Computed values

CrMn3S6 (space group R-3), at 600 K; r2SCAN meta-GGA; cubic-to-harmonic force ratio in percent at classical thermal displacements: 29; percent of heat-carrying phonon scattering due to four-phonon processes: 8; percentage contribution of tunneling to thermal conductivity: 29
MgMnF5 (space group P-1), at 300 K; r²SCAN+U; cubic-to-harmonic force ratio in percent at classical thermal displacements: 19; percent of heat-carrying phonon scattering due to four-phonon processes: 18; percentage contribution of tunneling to thermal conductivity: 22
Al2CaBa2As4 (space group C2/m), at 300 K; r²SCAN+rVV10; cubic-to-harmonic force ratio in percent at classical thermal displacements: 19; percent of heat-carrying phonon scattering due to four-phonon processes: 6; percentage contribution of tunneling to thermal conductivity: 3
zinc chromate (space group Cmcm), at 300 K; r2SCAN meta-GGA; cubic-to-harmonic force ratio in percent at classical thermal displacements: 14; percent of heat-carrying phonon scattering due to four-phonon processes: 8; percentage contribution of tunneling to thermal conductivity: 8
V5KS8 (space group Cm), at 300 K; r2SCAN meta-GGA; cubic-to-harmonic force ratio in percent at classical thermal displacements: 17; percent of heat-carrying phonon scattering due to four-phonon processes: 14; percentage contribution of tunneling to thermal conductivity: 5
SnVO5P (space group P-1), at 300 K; r²SCAN+U; cubic-to-harmonic force ratio in percent at classical thermal displacements: 13; percent of heat-carrying phonon scattering due to four-phonon processes: 15; percentage contribution of tunneling to thermal conductivity: 15
nickel chromate (space group Cmcm), at 300 K; r²SCAN+U; cubic-to-harmonic force ratio in percent at classical thermal displacements: 14; percent of heat-carrying phonon scattering due to four-phonon processes: 5; percentage contribution of tunneling to thermal conductivity: 2
CoSF (space group P2/m), at 600 K; r2SCAN meta-GGA; cubic-to-harmonic force ratio in percent at classical thermal displacements: 26; percent of heat-carrying phonon scattering due to four-phonon processes: 13; percentage contribution of tunneling to thermal conductivity: 7